{"compound": "InPaO4", "space_group": "C2/c", "method": "r2SCAN+rVV10", "volume of the unit cell [Å³]": 306.2, "number of atoms in the cell": 24}